Computed values

r²SCAN+rVV10 gives orthorhombic O₁₇Pb₁₅Ti in Pmm2 a first-neighbor distance r(Ti–O) of 1.73 angstrom and a first-neighbor distance r(Pb–O) of 2.29 angstrom.
r²SCAN with HSE06 band edges predicts that O-site F in tetragonal O₅S₂Tb₂Ti₂ in I4/mmm (8g site at (0, 0.5, 0.1), under growth conditions most favorable to the defect) (remark: further charges may be stable) has an energy of formation for net charge +1 with the electron chemical potential at the VBM of -1.10 eV.
PBE0 predicts that trigonal Al₂LaO₆Sc in P3̄m1 (+0.5% [112̄0] uniaxial strain) has a strong-absorption onset (α = 10 μm⁻¹) of 6.308 eV, a 589 nm reflectivity of 9.191 %, a refractive index at a wavelength of 589 nm of 1.870, a k at 589 nm of 0.000, a refractive index at a wavelength of 193 nm of 2.314 and a k at 193 nm of 0.201.
r2SCAN gives monoclinic LiNbO₃ (lithium niobate) in C2/c an elastic tensor component C46 of 17.6 GPa.
r²SCAN + SOC predicts that monoclinic In₂SSe₂ in C2/m has an intrinsic conductivity per unit relaxation time (σ/τ) at T = 900 K of 0.00053 ×10¹⁸ per Ω m s.
r²SCAN+rVV10 gives triclinic Br₆INa₂Pd in P1 a separation of the two highest valence bands in the VBM spin channel of 0.30 eV.
r²SCAN+U predicts that cubic Br₆Fr₂U in Fm3̄m has a μ_U of 1.96 μB.
r²SCAN shifted to the HSE06 gap predicts that triclinic N₂NbOY in P1 has a 589 nm refractive index along an indicatrix axis inclined at 38° to a of 2.84, a n (λ = 589 nm, E at 42° to b) of 3.06 and a refractive index (589 nm, 15° from c) of 3.19.
CAM-B3LYP predicts that MnGe4S5 in I4 (spins alternating (110) planes) has a highest spin magnetic moment among all atomic sites of 4.504 μB.
r²SCAN+rVV10 gives NaGeVSe3 in P21/m a Curie point Tc of 125 K, a mean-field critical temperature of 850 K, a paramagnetic Curie temperature θp of 850 K and a magnon bandwidth W of 376 meV.
PBEsol predicts that triclinic BeCu₂GeSe₃Te in P1 has a VRH shear modulus G of 32.93 GPa, a VRH-averaged elastic modulus E of 85.30 GPa, a highest zone-center phonon frequency of the computed cell of 478.6 1/cm, a mixing energy relative to BeCu₂GeTe₄ and BeCu₂GeSe₄ in the I4̄ structure of 12.99 meV per atom, a VRH Poisson's ratio of 0.295 and a polycrystalline longitudinal elastic wave velocity vl of 4.481 km/s.
r2SCAN predicts that orthorhombic Hf₂ScZr₇ in Immm has an electric field gradient Vzz at Sc of 3.83 ×10²¹ V/m², a ηQ(Sc) of 0.34, a size of the Sc NMR quadrupolar coupling CQ of 20.4 MHz, a max. NQR freq. (Sc) of 4.32 MHz, an electric field gradient Vzz at Hf of -8.90 ×10²¹ V/m² and a ηQ(Hf) of 0.90.
learned potential, on a structure that it relaxed and DFT didn't predicts that the (111) surface of cubic Na₃P₆Pd₂₀ in Fm3̄m has a machine-learning force field (MLFF) adsorption energy ΔE_ads of H at a geometry relaxed only with the MLFF of -0.55 eV, a machine-learning force field (MLFF) adsorption energy ΔE_ads of S at a geometry relaxed only with the MLFF of -1.788 eV and a ΔΔE_ads(H − S) with both relaxation and energies from a machine-learning interatomic potential and no DFT relaxation of 1.24 eV.
rev-vdW-DF2 predicts that 4H-tin disulfide (at 1.5 GPa) has a mean atomic volume of 22 Å³/atom.
a learned potential predicts that amorphous SiAlScOxNy (Si:Al:Sc = 45:38:17, O:N = 65:35) has a density of 2.987 g/cm^3, an atom density of 83.755 atoms/nm³ and an average cation coordination number of 4.405.
r2SCAN predicts that Ni2As3 in R-3c has a first-neighbor distance r(Ni–As) of 2.33 angstrom.
r²SCAN + SOC predicts that Ba2AgSi3 in Fddd (remark: The undoped crystal's own electrons and holes change the coefficient by 10 μV/K or more up to 10¹⁹ per cm³ at 300 K, up to 10²⁰ at 600 K and up to 10²¹ at 900 K, and the second set's often at heavier doping and lower temperature too. Those values, of which some even have their sign reversed, hang on the gap, and on giving electrons and holes the same relaxation time. r2SCAN usually makes a gap too narrow) has an intrinsic a-axis conductivity per unit relaxation time (σa/τ) at room temperature of 0.46 ×10¹⁸ per Ω m s, an intrinsic a-axis conductivity per unit relaxation time (σa/τ) at T = 600 K of 3.3 ×10¹⁸ per Ω m s, an intrinsic a-axis conductivity per unit relaxation time (σa/τ) at T = 900 K of 7.8 ×10¹⁸ per Ω m s, an undoped electrical conductivity over relaxation time along the b axis at room temperature of 0.63 ×10¹⁸ per Ω m s, an undoped electrical conductivity over relaxation time along the b axis at 600 K of 4.6 ×10¹⁸ per Ω m s and an undoped electrical conductivity over relaxation time along the b axis at 900 K of 11 ×10¹⁸ per Ω m s.
BLYP gives cubic Ge₂Ir in Fm3̄m a ΔEf of -0.2 eV atom⁻¹.
rVV10 predicts that trigonal ordered Hf₀.₅Zr₀.₅S₀.₇₅Se₁.₂₅ in P3m1 (+3% (0001) biaxial strain) has an E_strained − E_unstrained of 18.02 meV per atom and an average in-plane normal stress (+ tensile, − compressive) of 3.712 GPa.
r²SCAN+U gives tetragonal BaO₆PuTi₂ in P4/mmm an electric field gradient Vzz at Ba of 3.00 ×10²¹ V/m², a ηQ(Ba) of 0.63, a size of the Ba NMR quadrupolar coupling CQ of 17.1 MHz, a max. NQR freq. (Ba) of 9.12 MHz, an electric field gradient Vzz at Ti of 1.07 ×10²¹ V/m² and a ηQ(Ti) of 0.25.
r2SCAN gives hexagonal GaIrMg₂ in P6₃/mmc a Drude plasma frequency of 5.18 eV, a root-mean-square Fermi velocity of 5.93 ×10⁵ m/s, a product of electrical resistivity ρ and carrier mean free path λ of 12.1 ×10⁻¹⁶ Ω m², a minimum plasma frequency of 3.96 eV, an ωp,max of 5.69 eV and a ρλ product along the best axis of 11.1 ×10⁻¹⁶ Ω m².
HSE06 gives Ge-site In in tetragonal GeTaTi₂ in P4/mmm (substitution level 1/8) an electronic density of states near the Fermi level (within about 0.4 eV) of 0.582 states/eV per atom.
r²SCAN+rVV10 predicts that monoclinic CrCuSrTe₃ in P2₁/m has an electron effective mass me* along the b direction of 0.93 m₀, an electron effective mass me* along the c direction of 2.7 m₀ and an electron effective mass perpendicular to the bc plane of 21 m₀.
r2SCAN predicts that tetragonal CuPd₂Rh in P4/mmm has an unscreened Drude plasma frequency ħω_p of 6.16 eV, a lowest principal unscreened plasma frequency of 5.61 eV, a lowest plasmon excitation energy of 7.88 eV, a plasmonic FOM (−Re ε/Im ε) at 633 nm of 0.75, a solar absorptance αs (opaque) of 27 % and a daylight transmission at 10 nm thickness of 19 %.
r2SCAN predicts that Sc on Hf's site next to Sr on Hf's site in monoclinic HfO2 in P21/c (remark: the host may rearrange around Sc_Hf–Sr_Hf(0); the host may rearrange around Sc_Hf–Sr_Hf(-1)) has a charge-state transition level (-1/0) referenced to the VBM of 0.25 eV.
r2SCAN predicts that MgCoIrS4 in Imma has a magnetic moment of 0.0 μB/atom.
r2SCAN predicts that TlLiCd3O4 in Cm has an electron band mass of 0.57 m₀.
r2SCAN gives tetragonal CaGa₂Ir₂ in I4/mmm a Drude plasma frequency of 3.08 eV, a root-mean-square Fermi velocity of 5.51 ×10⁵ m/s, a product of electrical resistivity ρ and carrier mean free path λ of 30.0 ×10⁻¹⁶ Ω m², a minimum plasma frequency of 2.29 eV, an ωp,max of 3.41 eV and a ρλ product along the best axis of 24.8 ×10⁻¹⁶ Ω m².
HSE06 predicts that monoclinic Li₈O₁₆Se₃W in P2 has a mean atomic volume of 10 Å³/atom.
r²SCAN+rVV10 gives amorphous In₀.₃₈Sn₀.₃₆Al₀.₁₈Hf₀.₀₈O₁.₇₂ (remark: a learned potential made the glass) a density of 6.61 g/cm^3.
r2SCAN predicts that orthorhombic La₂PtRh₂Si₃ in Amm2 has a spectral reflectance R(λ) at 450 nm of 40 %, a spectral reflectance R(λ) at 550 nm of 44 %, a spectral reflectance R(λ) at 633 nm of 49 % and a spectral reflectance R(λ) at 650 nm of 49 %.
PBEsol+DMFT predicts that cubic Au₃NbTe₄ in P4̄3m has a largest screened d-shell local moment in the paramagnetic phase of 0.000 μB and a largest equal-time local magnetic moment of any d shell of 1.744 μB.